{"formula": "InAg3O2", "sg": "Cmce", "xc": "PET-OMat-S (machine-learned potential)", "remark": "doubtful: it relaxed to a cell whose proportions differ from the given one's by over 8%", "volume of the unit cell [Å³]": 484.2, "number of atoms in the cell": 24}
{"formula": "RbNa2H2F", "sg": "I4/mmm", "xc": "SevenNet-l3i5 (machine-learned potential)", "volume of the unit cell [Å³]": 221.0, "number of atoms in the cell": 12}
{"formula": "rock salt lanthanum monosulphide", "xc": "PET-OMat-S (machine-learned potential)", "volume of the unit cell [Å³]": 203.2, "number of formula units Z": 4}
{"formula": "hexagonal LaPd₂ intermetallic", "sg": "P6/mmm", "xc": "PET-OMat-S (machine-learned potential)", "volume of the unit cell (3 atoms) [Å³]": 68.54}
{"formula": "W3Rh2Pt", "sg": "P4/mmm", "xc": "HSE12s", "volume of the unit cell [Å³]": 87.50, "number of atoms in the cell": 6}
{"formula": "trigonal strontium zinc arsenide SrZn₂As₂", "sg": "P3̄m1", "xc": "r²SCAN+rVV10", "volume of the unit cell (Z = 1) [Å³]": 110.3}
{"formula": "tetragonal Sc₃Pt₂Zn intermetallic", "sg": "P4/mmm", "xc": "vdW-DF-C09", "volume of the unit cell (6 atoms) [Å³]": 104.0}
{"formula": "monoclinic indium ruthenium oxide InRuO₄", "sg": "P2₁/c", "xc": "r2SCAN", "volume of the unit cell (Z = 2) [Å³]": 140.6, "volume per atom [Å³]": 11.72}
{"formula": "cubic Dy₂RuGa₆ intermetallic", "sg": "Fm3̄m", "xc": "rev-vdW-DF2", "volume of the unit cell (Z = 4) [Å³]": 662.4}
{"formula": "CaLaAuSSe2", "sg": "Cmcm", "xc": "PET-OMat-S (machine-learned potential)", "volume of the unit cell [Å³]": 603.2, "number of formula units Z": 4}
{"formula": "tetragonal MgHgSi₂As₄", "sg": "I4̄", "xc": "HSE06", "volume of the unit cell [Å³]": 378.7, "number of formula units Z": 2}
{"formula": "monoclinic copper silver tin phosphide Cu₂AgSnP₇", "sg": "P2₁/m", "xc": "r2SCAN", "volume of the unit cell (Z = 2) [Å³]": 404.1, "volume per atom [Å³]": 18.37}
{"formula": "tetragonal PdCu intermetallic", "sg": "I4₁/amd", "xc": "r2SCAN", "volume of the unit cell [Å³]": 106.6, "number of formula units Z": 4, "volume per atom [Å³]": 13.32}
{"formula": "C6H5BrN2", "sg": "P-1", "xc": "r²SCAN+D3(BJ)", "volume of the unit cell (28 atoms) [Å³]": 339.7}
{"formula": "tetragonal calcium molybdenum selenide CaMoSe₄", "sg": "I4₁/a", "xc": "r2SCAN", "volume of the unit cell (24 atoms) [Å³]": 668.9}
{"formula": "InGeO", "sg": "P21/m", "xc": "r2SCAN", "volume of the unit cell (Z = 4) [Å³]": 239.8, "volume per atom [Å³]": 19.98}